First-principles data

r2SCAN run on ReGaSi (space group P4/nmm, No. 129) finished: cell volume V = 81.66 Å³, number of atoms in the cell = 6
r2SCAN run on SmTaN2 (space group Pnma, No. 62) finished: cell volume V (Z = 4) = 209.1 Å³, volume per atom = 13.07 Å³
PBEsol run on U2Cu4As5 (space group I4/mmm, No. 139) finished: cell volume V (22 atoms) = 369.4 Å³, volume per atom = 16.79 Å³
PET-OMat-S (machine-learned potential) run on CsSbTe2 (space group R3m) finished: cell volume V (hexagonal axes) = 488.0 Å³, number of atoms in the cell = 12
PET-MAD-S 1.6 (machine-learned potential) run on MgCdZnTe3 (space group Imm2, No. 44) finished: cell volume V = 388.1 Å³, number of atoms in the cell = 12
GFN1-xTB (tight binding) run on Be4ZnTe5 (space group I-4m2, No. 119) finished: cell volume V = 456.6 Å³, number of atoms in the cell = 20
LDA run on NaNO3 (space group R32) finished: cell volume V (hexagonal axes, 15 atoms) = 176.4 Å³
HSE06 run on TiSi (space group Pm-3m) finished: cell volume V = 29.36 Å³, number of atoms in the cell = 2
r2SCAN run on AuAl (space group Pnma, No. 62) finished: cell volume V (8 atoms) = 138.0 Å³
r2SCAN run on YNi5Ga7 (space group Imm2, No. 44) finished: cell volume V (26 atoms) = 359.3 Å³, volume per atom = 13.82 Å³
LDA+U run on VMoF6 (space group R-3, No. 148) (remark: doubtful: it relaxed to a cell whose proportions differ from the given one's by over 8%) finished: cell volume V (hexagonal axes, 24 atoms) = 286.9 Å³
r2SCAN+rVV10 run on AlTaNi2 (space group P4/mmm, No. 123) finished: cell volume V (4 atoms) = 50.95 Å³